Calculated properties

ZrInN2 (#123) was studied in PET-OMAD-S (machine-learned potential), where its VRH shear modulus G equals 90.72 GPa, its aggregate Young's modulus Y (VRH) equals 235.2 GPa, its maximum phonon frequency at Γ (simulation cell) equals 490.0 cm⁻¹, its enthalpy of mixing ΔH_mix from the Fm-3m end members ZrN and InN equals 169.1 meV/atom, its Poisson's ratio (Voigt–Reuss–Hill average) equals 0.297 and its isotropic aggregate VP equals 6.330 km/s.
Within r²SCAN, Li2MgHgB2 (#156) is found to have a ΔEf of -0.15 eV atom⁻¹.
TiFeSb (#129) was studied in r²SCAN+rVV10, where its site magnetic moment (max.) equals 2.37 μ_B, its μ_0M_s equals 0.27 T and its absolute DOS spin polarization at EF equals 48 %.
Within GGA-PBEsol, NbMo2CN2 (#187) is found to have an electrical resistivity at 300 K of 14.2 uOhm cm.
Within r²SCAN, TlLaO2 (#160) is found to have a mean atomic volume of 19.6 A^3/atom.
YRuAsO (#129) was studied in PBEsol with the coupling to phonons, where its electronic specific heat coefficient γ equals 2.75 mJ/(mol K²).
Within HSE, Li4BaSb2 (#194) is found to have a calculated energy band gap of 1.15 eV.
ZrW2 (Fd-3m) (-0.5% biaxial strain in the (110) plane) was studied in rev-vdW-DF2, where its calculated energy band gap equals 0.00 eV. In the lab, unstrained ZrW2 (Fd-3m) shows a band gap of 0 eV (a metal, no gap).